Rh₅Ti₄Ca (P4/mmm, #123) / r2SCAN / volume 15.9 Å³/atom
2D heterostructure GaSe/GaS / HSE06 with r²SCAN's spin-orbit shift / theoretical lower sheet's gap 3.297 eV / theoretical upper sheet's gap 2.983 eV
IrFe₄Cr (F4̄3m, #216) / r2SCAN / states at the Fermi level per eV per atom of its element (Cr 3d) 0.35 / states at the Fermi level per eV per atom of its element (Fe 3d) 0.42 / states at the Fermi level per eV per atom of its element (Ir 5d) 0.40
NiSc₃Si₂ (Pnma, #62) / r2SCAN / electrons per atom (filled shells, Sc 3d) 1.8 / band centre from the Fermi level (filled shells, Sc 3d) -1.78 eV / electrons per atom (filled shells, Ni 3d) 8.9 / band centre from the Fermi level (filled shells, Ni 3d) -2.33 eV / electrons per atom (filled shells, Si 3p) 3.4 / band centre from the Fermi level (filled shells, Si 3p) -2.49 eV
BSi₂P (I4̄2d, #122) / LDA / theoretical smallest direct gap 0.300 eV
SnGaAg₁₄ (Amm2, #38), neutral silver interstitial (Agᵢ), 32-atom supercell / r2SCAN / largest shift of a host atom 2.123 Å
RhRuNiNb (Pmmm, #47) / r2SCAN / electrons per atom (filled shells, Nb 4d) 4.1 / band centre from the Fermi level (filled shells, Nb 4d) -3.24 eV / electrons per atom (filled shells, Ni 3d) 8.7 / band centre from the Fermi level (filled shells, Ni 3d) -2.08 eV / electrons per atom (filled shells, Ru 4d) 7.3 / band centre from the Fermi level (filled shells, Ru 4d) -2.71 eV
AuHgBr₄ (C2/c, #15) / HSE06 / sizes of the largest moments within atomic spheres (Au) 0.39 μB / sizes of the largest moments within atomic spheres (Br) 0.12 μB
MgFeGe (P4/nmm) / r2SCAN / shear modulus 46 GPa / Young's modulus 118 GPa
V₂BaO₆ (P3̄1m, #162) / r²SCAN + SOC / undoped Seebeck coefficient (900 K) 42 μV/K
CaCr₂O₁₀P₂ (Fddd, #70) / HSE06 / theoretical least direct gap 0.53 eV
InScSe₃ (Cmc2₁, #36) / HSE06, on the structure from r²SCAN+rVV10 / electronic permittivity in HSE06 7.53
GaMg₂AgCaTe₅ (C222₁, #20) / HSE06 / theoretical band gap 2.11 eV
orthorhombic Ca₃AsN(100) covered by antiperovskite K₃OI(110) / r²SCAN+rVV10 with HSE06 band edges / valence offset (film less substrate) -1.57 eV / conduction offset (film less substrate) -0.841 eV
NH4CdCl3-type PbRbI₃ / HSE06 / theoretical band gap 3.13 eV
UAcCs₂S₄ (P2/m, #10) / r²SCAN+rVV10 / mean Bader charge (Cs) 0.78 e / mean Bader charge (Ac) 2.04 e / mean Bader charge (U) 1.95 e / mean Bader charge (S) -1.39 e